Computed values

B1 rubidium chloride by MACE-MPA-0 (machine-learned potential) → conventional cell volume (Z = 4) 296.1 Å³
Bi$_{2}$ZnSrBa (space group Cmc2$_{1}$) by r²SCAN → volume of the conventional unit cell (Z = 4) 716.2 Å³, volume per atom 35.81 Å³
ordered Hf$_{0.25}$Zr$_{0.75}$O$_{2}$ (space group I4/mmm) by r²SCAN → volume of the conventional unit cell 262.4 Å³, number of atoms in the cell 24, volume per atom 10.93 Å³
C$_{18}$H$_{28}$Br$_{2}$O$_{2}$ (space group P-1) by r2SCAN+rVV10 → volume of the conventional unit cell 450.0 Å³, number of formula units Z 1
TaGe (space group P-6m2) by HSE12s+SOC → unit cell volume 33.39 Å³, number of formula units Z 1
In$_{2}$Ti$_{2}$N (space group R-3m) by r²SCAN → conventional cell volume (hexagonal axes) 244.2 Å³, number of atoms in the cell 15
Zn$_{2}$AgHf (space group Cmcm) by r²SCAN → unit cell volume (Z = 4) 267.2 Å³
Au$_{3}$Pt$_{3}$Lu$_{2}$ (space group R-3m) by r²SCAN → unit cell volume (hexagonal axes) 426.2 Å³, number of atoms in the cell 24
MgHfH6 (space group Pm-3) by GGA-PBE → conventional cell volume (Z = 1) 54.48 Å³, volume per atom 6.810 Å³
Hf$_{2}$LuNaO$_{6}$ (space group Pmm2) by GGA-PBEsol → volume of the unit cell (10 atoms) 133.5 Å³
Ca$_{2}$BaP$_{2}$ (space group P-3m1) by MACE-MPA-0 (machine-learned potential) → volume of the conventional unit cell (Z = 1) 152.7 Å³
LaYInZn (space group F-43m) by r²SCAN → unit cell volume 432.1 Å³, number of atoms in the cell 16
Zr4Co7Ga (space group Amm2) by r²SCAN → unit cell volume (24 atoms) 344.2 Å³
LiGeSeS (space group P1) by r2SCAN+D4 → volume of the unit cell 534.0 Å³, number of atoms in the cell 24
Ga$_{2}$Au$_{3}$Y (space group C2/m) by r²SCAN → unit cell volume 454.1 Å³, number of formula units Z 4, volume per atom 18.92 Å³
Ti$_{3}$S$_{4}$Se$_{2}$ (space group P3m1) by r2SCAN+D3(BJ) → conventional cell volume (9 atoms) 179.7 Å³, volume per atom 19.96 Å³
CoRh$_{3}$Ru$_{4}$ (space group Pm) by GGA-PBEsol → unit-cell volume (8 atoms) 104.6 Å³
Mg$_{2}$Si$_{2}$PSb$_{3}$ (space group C2) by r²SCAN → conventional cell volume 440.3 Å³, number of formula units Z 2, volume per atom 27.52 Å³
TiHfPb$_{2}$O$_{6}$ (space group I4mm) by rev-vdW-DF2 → unit cell volume (20 atoms) 269.0 Å³
CuAu-ordered Ga2PAs (space group P-4m2) by r²SCAN → volume of the conventional unit cell 85.82 Å³, number of atoms in the cell 4
SrMg2Hg6 (space group Immm) by SevenNet-l3i5 (machine-learned potential) → cell volume 467.2 Å³, number of atoms in the cell 18, volume per atom 25.96 Å³
Ir$_{2}$Cd$_{2}$RbKCl$_{12}$ (space group C2) by GGA-PBEsol → unit cell volume 1024 Å³, number of formula units Z 2, volume per atom 28.45 Å³
ScMgNaGe$_{2}$Se$_{6}$ (space group P312) by r2SCAN+rVV10 → volume of the unit cell (Z = 1) 278.7 Å³, volume per atom 25.34 Å³
Ag$_{2}$Ni$_{3}$Rh (space group P1) by PET-OMat-S (machine-learned potential) → conventional cell volume (Z = 1) 82.30 Å³
In4BAs5 (space group I-4) by MACE-MPA-0 (machine-learned potential) → volume of the unit cell 521.5 Å³, number of atoms in the cell 20
ScYCS (space group P6$_{3}$mc) by LDA → unit cell volume (8 atoms) 129.8 Å³
CuCsO (space group Cmcm) by r2SCAN+U → volume of the conventional unit cell (Z = 4) 311.4 Å³
Sn$_{2}$AuAg (space group P4/mmm) by HSE → conventional cell volume 87.70 Å³, number of atoms in the cell 4, volume per atom 21.93 Å³
Al$_{6}$FeGe$_{2}$ (space group P-62m) by r2SCAN+rVV10 → unit-cell volume (Z = 1) 141.2 Å³
HfSSe (space group C2/m) by PET-OMat-S+D3(BJ) (machine-learned potential) → conventional cell volume (Z = 4) 277.3 Å³, volume per atom 23.11 Å³
monazite-type LaAsO4 (space group P21/c) by r²SCAN → cell volume 333.6 Å³, number of atoms in the cell 24
Co$_{3}$CdO$_{4}$ (space group R-3m) by GGA-PBEsol → cell volume V (hexagonal axes) 241.8 Å³, number of formula units Z 3